Calculated properties

Q: What does r2SCAN with HSE06 band edges give for F on O's site in α-Sr3(PO4)2 [R-3m] (site 6c at 0 0 0.33, in the growth that favours it most) (remark: further charges may be stable)?
A: The formation energy E_f of the defect with charge +1 for a Fermi level at the top of the valence band is -2.14 eV, the formation energy E_f of the defect with charge 0 for a Fermi level at the top of the valence band is 3.36 eV and the formation energy E_f of the defect with charge -1 for a Fermi level at the top of the valence band is 7.74 eV.

Q: What does r2SCAN with HSE06 band edges give for an O self-interstitial in N1 O3 P1 Sr2 [Pnma, orthorhombic] (optimal growth conditions for forming the defect)?
A: The formation energy E_f of the defect with charge 0 for a Fermi level at the top of the valence band is 3.60 eV, the formation energy E_f of the defect with charge -1 for a Fermi level at the top of the valence band is 7.31 eV and the formation energy E_f of the defect with charge -2 for a Fermi level at the top of the valence band is 9.57 eV.

Q: What does r2SCAN with HSE06 band edges give for a missing O atom in B2 Mg1 O5 Sr1 [P2_1/c, monoclinic] (4e site at (0.15, 0.62, 0.87), most favorable growth conditions for the defect)?
A: The formation energy E_f of the defect with charge +2 for a Fermi level at the top of the valence band is -4.55 eV, the formation energy E_f of the defect with charge +1 for a Fermi level at the top of the valence band is -1.05 eV, the formation energy E_f of the defect with charge 0 for a Fermi level at the top of the valence band is 2.18 eV, the formation energy E_f of the defect with charge -1 for a Fermi level at the top of the valence band is 8.29 eV and the formation energy E_f of the defect with charge -2 for a Fermi level at the top of the valence band is 14.60 eV.

Q: What does r2SCAN with HSE06 band edges give for a vanadium-on-Mg substitution in As1 Mg2 P3 Si2 [C2, monoclinic] (optimal growth conditions for forming the defect)?
A: The formation energy E_f of the defect with charge +2 for a Fermi level at the top of the valence band is 0.76 eV, the formation energy E_f of the defect with charge +1 for a Fermi level at the top of the valence band is 0.49 eV, the formation energy E_f of the defect with charge 0 for a Fermi level at the top of the valence band is 1.47 eV and the formation energy E_f of the defect with charge -1 for a Fermi level at the top of the valence band is 3.56 eV.

Q: What does r2SCAN with HSE06 band edges give for a missing Rh atom in O3-NaRhO2 [R-3m, rhombohedral] (optimal growth conditions for forming the defect)?
A: The formation energy E_f of the defect with charge -3 for a Fermi level at the top of the valence band is 7.23 eV.

Q: What does r2SCAN with HSE06 band edges give for a missing Ti atom in S5 Sr2 Ti1 Zn1 [Cmc2_1, orthorhombic] (optimal growth conditions for forming the defect) (remark: further charges may be stable; By its imaginary polar vibration the perfect crystal would distort at 0 K, and these numbers are for the undistorted form)?
A: The formation energy E_f of the defect with charge +2 for a Fermi level at the top of the valence band is 0.13 eV, the formation energy E_f of the defect with charge +1 for a Fermi level at the top of the valence band is 0.85 eV, the formation energy E_f of the defect with charge 0 for a Fermi level at the top of the valence band is 1.22 eV, the formation energy E_f of the defect with charge -2 for a Fermi level at the top of the valence band is 2.62 eV and the formation energy E_f of the defect with charge -4 for a Fermi level at the top of the valence band is 4.56 eV.

Task: estimate the r2SCAN with HSE06 band edges result for a missing Si atom in beta-Si3N4 (optimal growth conditions for forming the defect).
Answer: formation energy E_f of the defect with charge +3 for a Fermi level at the top of the valence band 7.01 eV, formation energy E_f of the defect with charge +2 for a Fermi level at the top of the valence band 7.62 eV, formation energy E_f of the defect with charge +1 for a Fermi level at the top of the valence band 8.64 eV, formation energy E_f of the defect with charge 0 for a Fermi level at the top of the valence band 9.91 eV, formation energy E_f of the defect with charge -3 for a Fermi level at the top of the valence band 15.94 eV and formation energy E_f of the defect with charge -4 for a Fermi level at the top of the valence band 19.53 eV

Q: What does r2SCAN with HSE06 band edges give for interstitial O in orthorhombic SrSnO3 [Pnma] (in the growth that favours it most) (remark: further charges may be stable)?
A: The formation energy E_f of the defect with charge +1 for a Fermi level at the top of the valence band is 2.04 eV, the formation energy E_f of the defect with charge 0 for a Fermi level at the top of the valence band is 3.02 eV, the formation energy E_f of the defect with charge -1 for a Fermi level at the top of the valence band is 6.29 eV and the formation energy E_f of the defect with charge -2 for a Fermi level at the top of the valence band is 9.20 eV.

Q: What does r2SCAN with HSE06 band edges give for N on O's site in Mg6GeO8 [Fm-3m] (site 24e at 0.23 0 0, in the growth that favours it most)?
A: The formation energy E_f of the defect with charge +3 for a Fermi level at the top of the valence band is 1.84 eV, the formation energy E_f of the defect with charge +2 for a Fermi level at the top of the valence band is 1.70 eV, the formation energy E_f of the defect with charge +1 for a Fermi level at the top of the valence band is 2.23 eV, the formation energy E_f of the defect with charge 0 for a Fermi level at the top of the valence band is 3.68 eV and the formation energy E_f of the defect with charge -1 for a Fermi level at the top of the valence band is 6.39 eV.

Task: estimate the r2SCAN with HSE06 band edges result for Ta vacancy in SnTa2O6 [C2/c] (in the growth that favours it most).
Answer: formation energy E_f of the defect with charge -3 for a Fermi level at the top of the valence band 9.62 eV and formation energy E_f of the defect with charge -5 for a Fermi level at the top of the valence band 11.59 eV

Q: What does r2SCAN with HSE06 band edges give for a N-on-O substitution in Ba1 F4 Ge1 O1 [Pbcm, orthorhombic] (optimal growth conditions for forming the defect)?
A: The formation energy E_f of the defect with charge +1 for a Fermi level at the top of the valence band is 2.34 eV, the formation energy E_f of the defect with charge 0 for a Fermi level at the top of the valence band is 3.03 eV and the formation energy E_f of the defect with charge -1 for a Fermi level at the top of the valence band is 6.14 eV.

Q: What does r2SCAN with HSE06 band edges give for a Co-on-Y substitution in O4 V1 Y1 [Cmcm, orthorhombic] (optimal growth conditions for forming the defect)?
A: The formation energy E_f of the defect with charge 0 for a Fermi level at the top of the valence band is 1.22 eV, the formation energy E_f of the defect with charge -1 for a Fermi level at the top of the valence band is 3.59 eV and the formation energy E_f of the defect with charge -2 for a Fermi level at the top of the valence band is 8.19 eV.